Simulation summary

crystal	symmetry	method	result
NiHf$_2$S$_4$	No. 227	r2SCAN	N(E$_F$) with SOC 0.20 per eV per atom; spin-orbit-corrected cohesive energy E$_{coh}$ 5.52 eV/atom
CaMgPt$_2$Ga$_4$	No. 38	r2SCAN	N(E$_F$) with SOC 0.32 per eV per atom
Pd3PtCu4	P4/mmm	r2SCAN	N(E$_F$) with SOC 0.58 per eV per atom
Pt$_4$Cu$_7$Au	No. 164	r2SCAN	N(E$_F$) with SOC 0.36 per eV per atom
YbPdO3	Cmcm	r2SCAN	N(E$_F$) with SOC 0.74 per eV per atom
ErPtBi	No. 216	r2SCAN	N(E$_F$) with SOC 0.03 per eV per atom
Sc$_2$TiSnC	No. 123	r2SCAN	N(E$_F$) with SOC 0.50 per eV per atom
Hf5MnRh4	P4/mmm	r2SCAN	N(E$_F$) with SOC 0.58 per eV per atom; spin-orbit-corrected cohesive energy E$_{coh}$ 6.18 eV/atom
Au$_2$MnAl	No. 123	r2SCAN	N(E$_F$) with SOC 0.28 per eV per atom
Hf2Zr3Al	Pmc21	r2SCAN	N(E$_F$) with SOC 0.98 per eV per atom; spin-orbit-corrected cohesive energy E$_{coh}$ 5.53 eV/atom
La$_{10}$Sn$_3$As$_3$	No. 189	r2SCAN	N(E$_F$) with SOC 0.77 per eV per atom
Sc$_4$PdPt$_2$Au	No. 166	r2SCAN	N(E$_F$) with SOC 0.51 per eV per atom
Sr$_2$Ag$_3$AuGa$_4$	No. 115	r2SCAN	N(E$_F$) with SOC 0.43 per eV per atom
Nb$_6$WFe	No. 139	r2SCAN	N(E$_F$) with SOC 0.76 per eV per atom; spin-orbit-corrected cohesive energy E$_{coh}$ 6.25 eV/atom
Ba6Si2I3Cl	C2/m	r2SCAN+rVV10	N(E$_F$) with SOC 0.12 per eV per atom
Y$_2$Cu$_2$Sn	No. 127	r2SCAN	N(E$_F$) with SOC 0.54 per eV per atom
YbCd	No. 221	r2SCAN	N(E$_F$) with SOC 2.10 per eV per atom
MgRh$_4$Ir	No. 12	r2SCAN	N(E$_F$) with SOC 1.29 per eV per atom; spin-orbit-corrected cohesive energy E$_{coh}$ 4.97 eV/atom
Cd$_2$PoSe	No. 115	r2SCAN+rVV10	N(E$_F$) with SOC 0.001 per eV per atom
CaCu$_2$Sn	No. 194	r2SCAN	N(E$_F$) with SOC 0.35 per eV per atom
ScAu$_2$Zn	No. 123	r2SCAN	N(E$_F$) with SOC 0.40 per eV per atom
Y$_5$Ga$_2$Sn$_2$	No. 64	r2SCAN	N(E$_F$) with SOC 0.49 per eV per atom
Sc$_3$TaPt$_{12}$	No. 123	r2SCAN	N(E$_F$) with SOC 0.47 per eV per atom; spin-orbit-corrected cohesive energy E$_{coh}$ 6.10 eV/atom
YPt2In7	I4/mmm	r2SCAN	N(E$_F$) with SOC 0.38 per eV per atom